{"formula": "orthorhombic barium yttrium indium telluride Ba2YInTe5", "sg": "Cmc2_1", "case": "temp. 300 K", "xc": "r2SCAN+rVV10", "cubic-to-harmonic force ratio in percent at classical thermal displacements": 22, "% of heat-carrying phonon scattering from 4ph processes": 8, "percent of lattice heat conduction due to interband phonon tunneling": 9}